{"compound": "TiPtCu2", "space_group": "P4/mmm, tetragonal", "method": "LAK", "volume of the unit cell (4 atoms) [Å³]": 57.24}